1. Pt2PdAl (space group P4/mbm): mBEEF cell volume 114.4 Å³, number of formula units Z 2
2. Ca2FeNiO6 (space group P4/mmm): DFT (PBEsol) cell volume (10 atoms) 102.1 Å³, volume per atom 10.21 Å³